Computed values

formula	symmetry	system	method	remark	result
olivine-type LiInGeO₄	-	hole transport	r2SCAN + SOC	-	S at carrier concentration 1e+18 cm⁻³ and T = 900 K 822 uV/K; S at carrier concentration 1e+19 cm⁻³ and T = 900 K 624 uV/K; S at carrier concentration 1e+20 cm⁻³ and T = 900 K 426 uV/K; S at carrier concentration 1e+21 cm⁻³ and T = 900 K 232 uV/K
sulvanite Cu₃NbSe₄	P4̄3m	electron transport	HSE06 + SOC	-	S at carrier concentration 1e+18 cm⁻³ and T = 900 K -736 uV/K; S at carrier concentration 1e+19 cm⁻³ and T = 900 K -538 uV/K; S at carrier concentration 1e+20 cm⁻³ and T = 900 K -340 uV/K; S at carrier concentration 1e+21 cm⁻³ and T = 900 K -150 uV/K
bütschliite K₂Ca(CO₃)₂	-	electron transport	r2SCAN + SOC	-	S at carrier concentration 1e+18 cm⁻³ and T = 900 K -654 uV/K; S at carrier concentration 1e+19 cm⁻³ and T = 900 K -456 uV/K; S at carrier concentration 1e+20 cm⁻³ and T = 900 K -268 uV/K; S at carrier concentration 1e+21 cm⁻³ and T = 900 K -123 uV/K
NASICON-type MgTi₄(PO₄)₆	-	hole transport	r2SCAN + SOC	-	S at carrier concentration 1e+18 cm⁻³ and T = 900 K 726 uV/K; S at carrier concentration 1e+19 cm⁻³ and T = 900 K 528 uV/K; S at carrier concentration 1e+20 cm⁻³ and T = 900 K 330 uV/K; S at carrier concentration 1e+21 cm⁻³ and T = 900 K 136 uV/K
Ba3CaNb2O9	P-3m1	electrons	HSE06 + SOC	-	S at carrier concentration 1e+18 cm⁻³ and T = 900 K -763 uV/K; S at carrier concentration 1e+19 cm⁻³ and T = 900 K -565 uV/K; S at carrier concentration 1e+20 cm⁻³ and T = 900 K -368 uV/K; S at carrier concentration 1e+21 cm⁻³ and T = 900 K -180 uV/K
ThGeO₄	I4₁/a	electron transport	HSE06 + SOC	-	S at carrier concentration 1e+18 cm⁻³ and T = 900 K -616 uV/K; S at carrier concentration 1e+19 cm⁻³ and T = 900 K -420 uV/K; S at carrier concentration 1e+20 cm⁻³ and T = 900 K -247 uV/K; S at carrier concentration 1e+21 cm⁻³ and T = 900 K -140 uV/K
Ca2MgSbN	P4/mmm	electrons	HSE06 + SOC	-	S at carrier concentration 1e+18 cm⁻³ and T = 900 K 14 uV/K; S at carrier concentration 1e+19 cm⁻³ and T = 900 K -31 uV/K; S at carrier concentration 1e+20 cm⁻³ and T = 900 K -89 uV/K
Ba₃SrTi₄O₁₂	I4mm	electron transport	HSE06 + SOC	-	S at carrier concentration 1e+18 cm⁻³ and T = 900 K -666 uV/K; S at carrier concentration 1e+19 cm⁻³ and T = 900 K -468 uV/K; S at carrier concentration 1e+20 cm⁻³ and T = 900 K -274 uV/K; S at carrier concentration 1e+21 cm⁻³ and T = 900 K -107 uV/K
NaHgPO₄	Cmcm	electron transport	r2SCAN + SOC	-	S at carrier concentration 1e+18 cm⁻³ and T = 900 K -532 uV/K; S at carrier concentration 1e+19 cm⁻³ and T = 900 K -336 uV/K; S at carrier concentration 1e+20 cm⁻³ and T = 900 K -154 uV/K
perovskite KMgH₃	-	hole transport	r2SCAN + SOC	-	S at carrier concentration 1e+18 cm⁻³ and T = 900 K 719 uV/K; S at carrier concentration 1e+19 cm⁻³ and T = 900 K 521 uV/K; S at carrier concentration 1e+20 cm⁻³ and T = 900 K 326 uV/K; S at carrier concentration 1e+21 cm⁻³ and T = 900 K 149 uV/K
γ-TeO₂	-	electron transport	r2SCAN + SOC	-	S at carrier concentration 1e+18 cm⁻³ and T = 900 K -689 uV/K; S at carrier concentration 1e+19 cm⁻³ and T = 900 K -491 uV/K; S at carrier concentration 1e+20 cm⁻³ and T = 900 K -297 uV/K; S at carrier concentration 1e+21 cm⁻³ and T = 900 K -126 uV/K
Ca₂MgMoN₄	Pmn2₁	electron transport	r2SCAN + SOC	-	S at carrier concentration 1e+18 cm⁻³ and T = 900 K -762 uV/K; S at carrier concentration 1e+19 cm⁻³ and T = 900 K -563 uV/K; S at carrier concentration 1e+20 cm⁻³ and T = 900 K -365 uV/K; S at carrier concentration 1e+21 cm⁻³ and T = 900 K -173 uV/K
Sr₃ScIrO₆	R3̄c	hole transport	r2SCAN + SOC	The holes are so heavy that they may hop rather than move in bands, which the calculation assumes	S at carrier concentration 1e+18 cm⁻³ and T = 900 K 812 uV/K; S at carrier concentration 1e+19 cm⁻³ and T = 900 K 614 uV/K; S at carrier concentration 1e+20 cm⁻³ and T = 900 K 415 uV/K; S at carrier concentration 1e+21 cm⁻³ and T = 900 K 212 uV/K
BaAl2Te4	Cccm	holes	HSE06 + SOC	-	S at carrier concentration 1e+18 cm⁻³ and T = 900 K 673 uV/K; S at carrier concentration 1e+19 cm⁻³ and T = 900 K 475 uV/K; S at carrier concentration 1e+20 cm⁻³ and T = 900 K 281 uV/K; S at carrier concentration 1e+21 cm⁻³ and T = 900 K 107 uV/K
AgBiTe₂	R3̄m	electron transport	r2SCAN + SOC	The undoped crystal's own electrons and holes change the coefficient by 10 μV/K or more up to 10²⁰ per cm³ at 300 K, up to 10²⁰ at 600 K and up to 10²⁰ at 900 K, and the second set's often at heavier doping and lower temperature too. Those values, of which some even have their sign reversed, hang on the overlap, and on giving electrons and holes the same relaxation time. r2SCAN can close a real gap. HSE06 gives these bands a gap of 0.15 eV	S at carrier concentration 1e+18 cm⁻³ and T = 900 K 17 uV/K; S at carrier concentration 1e+19 cm⁻³ and T = 900 K 12 uV/K; S at carrier concentration 1e+20 cm⁻³ and T = 900 K -29 uV/K; S at carrier concentration 1e+21 cm⁻³ and T = 900 K -96 uV/K
BiSb₃Te₆	R3m	electron transport	HSE06 + SOC	-	S at carrier concentration 1e+20 cm⁻³ and T = 900 K -110 uV/K